isotropic Eliashberg theory in r²SCAN predicts that Li2Au3Sn [P-3m1] has a superconducting temperature by isotropic Eliashberg theory of 1.6 K.
isotropic Eliashberg theory in PBEsol predicts that Nb3Be2B2 [Immm] has a superconducting temperature by isotropic Eliashberg theory of 0.0 K.
isotropic Eliashberg theory in PBEsol predicts that TiSb2 [I4/mcm] has a superconducting temperature by isotropic Eliashberg theory of 0.0 K.
isotropic Eliashberg theory in PBEsol predicts that cubic Li1 Mg1 Pt1 Sn1 [F-43m, no. 216] has a superconducting temperature by isotropic Eliashberg theory of 0.0 K.
isotropic Eliashberg theory in PBEsol gives trigonal C4 Mo2 Sc1 Ti1 [P-3m1, no. 164] a superconducting temperature by isotropic Eliashberg theory of 21.2 K.
isotropic Eliashberg theory in PBEsol gives tetragonal Ca1 P2 Ru2 [I4/mmm, no. 139] a superconducting temperature by isotropic Eliashberg theory of 0.0 K.
isotropic Eliashberg theory in PBEsol gives orthorhombic Li8 Sb3 [Immm, no. 71] a superconducting temperature by isotropic Eliashberg theory of 0.0 K.
isotropic Eliashberg theory in r²SCAN gives ZrTc2 [Fd-3m] a superconducting temperature by isotropic Eliashberg theory of 20.2 K. As measured, ZrTc2 (C14, P63/mmc) has a superconducting temperature of 7.6 K.
isotropic Eliashberg theory in PBEsol gives tetragonal B2 C1 La1 Pd2 [I4/mmm, no. 139] a superconducting temperature by isotropic Eliashberg theory of 0.9 K. In experiments on it, the superconducting temperature is 1.8 K (LuNi2B2C type).
isotropic Eliashberg theory in PBEsol gives Pt2CdBi [P-6m2] a superconducting temperature by isotropic Eliashberg theory of 0.0 K.
isotropic Eliashberg theory in PBEsol predicts that hexagonal Ga1 Si1 Sr1 [P-6m2, no. 187] has a superconducting temperature by isotropic Eliashberg theory of 7.5 K.
isotropic Eliashberg theory in PBEsol predicts that ZrAl3-type Pd3In [I4/mmm, no. 139] has a superconducting temperature by isotropic Eliashberg theory of 0.0 K.